Simulation summary

Calculations on BaO6SrZr2 (P4/mmm) with DFT (PBEsol) yield a volume of the conventional unit cell of 143.7 Å³ and a number of atoms in the cell of 10.

Calculations on Al2C2Ti3V (P3m1) with DFT (r2SCAN) yield a volume of the unit cell of 106.3 Å³, a number of formula units Z of 1 and a volume per atom of 13.28 Å³.

Calculations on CdO4Zn (P21/c) with DFT (PBEsol) yield a volume of the unit cell (12 atoms) of 130.9 Å³.

With PET-OMat-S (machine-learned potential), we obtain for Sc3Pt (Cmcm) a cell volume V (16 atoms) of 349.9 Å³.

Calculations on A15 Nb3Pb (Pm-3n) with DFT (r2SCAN) yield a unit cell volume (8 atoms) of 153.2 Å³.

Calculations on AlGaTe2 (Cm) with PET-OMat-S+D3(BJ) (machine-learned potential) yield a unit-cell volume (24 atoms) of 721.8 Å³.

With MACE-MPA-0 (machine-learned potential), we obtain for NaLaHfO4 (P4/nmm) a volume of the conventional unit cell (Z = 2) of 211.8 Å³.

With hybrid DFT (HSE06), we obtain for Cu2O3Si (P212121) a unit-cell volume of 427.0 Å³ and a number of atoms in the cell of 24.

Calculations on Ca2Ag2Ni7Au (Pm) with r2SCAN+rVV10 yield a cell volume (12 atoms) of 171.8 Å³ and a volume per atom of 14.32 Å³.

With PET-MAD-S 1.6 (machine-learned potential), we obtain for PSiTl (R3m) a volume of the unit cell (hexagonal axes) of 445.6 Å³ and a number of formula units Z of 6.

Calculations on HgMgS2 (R-3m) with WC yield a unit-cell volume (hexagonal axes) of 285.8 Å³, a number of formula units Z of 3 and a volume per atom of 23.81 Å³.

With DFT (r2SCAN), we obtain for GaRh3Y2 (R-3m) a unit cell volume (hexagonal axes, Z = 3) of 319.1 Å³.

With LDA+U, we obtain for CoK5O2Se (P4/mmm) a cell volume V (9 atoms) of 227.0 Å³ and a volume per atom of 25.22 Å³.

Calculations on IrRu2Sc (P4/mmm) with DFT-LDA yield a unit cell volume of 57.03 Å³ and a number of atoms in the cell of 4.

Calculations on As2Ga2InP (P3m1) with DFT-LDA yield a conventional cell volume of 138.6 Å³ and a number of formula units Z of 1.

Calculations on chalcopyrite AgFeSe2 with HISS yield a cell volume V of 393.1 Å³ and a number of formula units Z of 4.

Calculations on BiO9SmW2 (Pnma) with r2SCAN+D4 yield a unit cell volume (Z = 4) of 730.1 Å³.

Calculations on NaSbF6 (Fm-3m) with DFT (r2SCAN) yield a unit cell volume of 575.0 Å³, a number of formula units Z of 4 and a volume per atom of 17.97 Å³.

With DFT (PBEsol), we obtain for Mn3N (P6322) (remark: not the ground state) a cell volume V (Z = 2) of 75.06 Å³.

Calculations on Cd3Zn2Se5 (Imm2) with Stillinger-Weber (force field) yield a unit-cell volume of 512.0 Å³ and a number of atoms in the cell of 20.

Calculations on Hf2Ga (I4/mcm) with PET-OMAD-S (machine-learned potential) yield a conventional cell volume (12 atoms) of 229.6 Å³ and a volume per atom of 19.13 Å³.

With DFT (PBEsol), we obtain for N4Ti3Zr (Cmmm) a unit cell volume of 159.2 Å³ and a number of atoms in the cell of 16.

With DFT (PBE), we obtain for WC-type MoN (P-6m2) a conventional cell volume of 20.47 Å³ and a number of formula units Z of 1.

Calculations on BiMoSbSe5 (P-1) with r2SCAN+rVV10 yield a volume of the unit cell of 1643 Å³ and a number of atoms in the cell of 64.